r2SCAN meta-GGA predicts that V2W7 (space group #164) has a shear modulus of 131 GPa, a Young's modulus of 343 GPa, a Poisson ratio of 0.30, a density of 16.7 g/cm³, a hydrostatic bulk modulus of 293 GPa and a universal anisotropy index of 0.11.
r2SCAN meta-GGA gives FePt5 (space group #65) a shear modulus of 90.2 GPa, a Young's modulus of 242 GPa, a Poisson ratio of 0.34, a density of 19.2 g/cm³, a hydrostatic bulk modulus of 253 GPa and a universal anisotropy index of 0.47.
r2SCAN meta-GGA gives BaSrCaAu2 (space group #12) a shear modulus of 12.2 GPa, a Young's modulus of 32.1 GPa, a Poisson ratio of 0.31, a density of 6.11 g/cm³, a hydrostatic bulk modulus of 27.8 GPa and a universal anisotropy index of 0.25.
r2SCAN meta-GGA gives Ba2ZnTeO6 (space group #225) a shear modulus of 60 GPa and a Young's modulus of 156 GPa.
r2SCAN+U predicts that Fe4F13 (space group #146) has a shear modulus of 27 GPa and a Young's modulus of 59 GPa.
r2SCAN meta-GGA gives cubic CdF2 a shear modulus of 35 GPa and a Young's modulus of 94 GPa. As measured, CdF2 (Fm-3m) has a shear modulus of 33 GPa.
r2SCAN+U gives NaDyNiWO6 (space group P21) a shear modulus of 72.4 GPa, a Young's modulus of 187 GPa, a Poisson ratio of 0.29, a density of 7.70 g/cm³, a hydrostatic bulk modulus of 152 GPa and a universal anisotropy index of 0.05.
r2SCAN meta-GGA predicts that ScMn2 (space group #63) has a shear modulus of 60 GPa and a Young's modulus of 138 GPa.
r2SCAN meta-GGA gives CaAg6Sn2 (space group #123) a shear modulus of 16.1 GPa, a Young's modulus of 44.9 GPa, a Poisson ratio of 0.39, a density of 7.94 g/cm³, a hydrostatic bulk modulus of 68.1 GPa and a universal anisotropy index of 3.0.
r2SCAN+U gives KUO3 (space group Pm-3m) a shear modulus of 71.8 GPa, a Poisson ratio of 0.29, a density of 6.75 g/cm³, a hydrostatic bulk modulus of 146 GPa, a universal anisotropy index of 0.86 and a bulk over shear modulus of 2.03.
r2SCAN meta-GGA predicts that BaLaON (space group #160) has a shear modulus of 19.2 GPa, a Young's modulus of 53.8 GPa, a Poisson ratio of 0.40, a density of 6.37 g/cm³, a hydrostatic bulk modulus of 93.5 GPa and a universal anisotropy index of 16.
r2SCAN meta-GGA gives NiZnSn (space group #216) a shear modulus of 40.3 GPa, a Young's modulus of 108 GPa, a Poisson ratio of 0.34, a density of 7.93 g/cm³, a hydrostatic bulk modulus of 109 GPa and a universal anisotropy index of 0.03.
r2SCAN meta-GGA predicts that La2PdPtSn4 (space group #6) has a shear modulus of 32.4 GPa, a Young's modulus of 85.9 GPa, a Poisson ratio of 0.33, a density of 8.64 g/cm³, a hydrostatic bulk modulus of 81.4 GPa and a universal anisotropy index of 0.46.
r2SCAN meta-GGA gives NaTl-type LiZn a shear modulus of 29.6 GPa, a Young's modulus of 73.6 GPa, a Poisson ratio of 0.24, a density of 4.24 g/cm³, a hydrostatic bulk modulus of 47.6 GPa and a universal anisotropy index of 2.6.
r2SCAN+rVV10 gives Cd5TeSe4 (space group #44) a shear modulus of 14 GPa and a Young's modulus of 39 GPa.
r2SCAN meta-GGA gives Sc4SnSe3 (space group I4/mmm) a shear modulus of 49.0 GPa, a Young's modulus of 122 GPa, a Poisson ratio of 0.24, a density of 5.11 g/cm³, a hydrostatic bulk modulus of 79.4 GPa and a universal anisotropy index of 0.84.
r2SCAN meta-GGA predicts that Sc2Pd3 (space group Cmcm) has a shear modulus of 28.6 GPa, a Young's modulus of 79.8 GPa, a Poisson ratio of 0.39, a density of 7.94 g/cm³, a hydrostatic bulk modulus of 126 GPa and a universal anisotropy index of 2.6.
r2SCAN meta-GGA predicts that β-NaAlO2 has a shear modulus of 46.6 GPa, a Young's modulus of 119 GPa, a Poisson ratio of 0.28, a density of 2.77 g/cm³, a hydrostatic bulk modulus of 86.5 GPa and a universal anisotropy index of 0.73. Experimentally, NaAlO2 (Pna21) has a density of 2.754 g/cm³ (orthorhombic).
r2SCAN meta-GGA gives MgCo2Ge2 (space group I4/mmm) a shear modulus of 41.6 GPa, a Young's modulus of 112 GPa, a Poisson ratio of 0.35, a density of 6.49 g/cm³, a hydrostatic bulk modulus of 127 GPa and a universal anisotropy index of 1.1.
r2SCAN meta-GGA gives normal spinel Mg2SnO4 a shear modulus of 73 GPa and a Young's modulus of 190 GPa.
r2SCAN meta-GGA gives Zr3Fe2Si3 (space group #63) a shear modulus of 94.2 GPa, a Young's modulus of 233 GPa, a Poisson ratio of 0.24, a density of 6.10 g/cm³, a hydrostatic bulk modulus of 146 GPa and a universal anisotropy index of 0.51.
r2SCAN+rVV10 gives Hf3Te2 (space group #139) a shear modulus of 38 GPa and a Young's modulus of 94 GPa.
r2SCAN meta-GGA gives Ba5CaMg6 (space group Immm) a shear modulus of 10.3 GPa, a Young's modulus of 25.8 GPa, a Poisson ratio of 0.26, a density of 3.02 g/cm³, a hydrostatic bulk modulus of 17.7 GPa and a universal anisotropy index of 2.4.
r2SCAN+rVV10 gives AgBeAuO4 (space group #67) a shear modulus of 50 GPa and a Young's modulus of 132 GPa.